{"formula": "WNb2Si6", "sg": "C222, #21", "xc": "HSE06", "unit cell volume (Z = 2) [Å³]": 252.4, "volume per atom [Å³]": 14.02}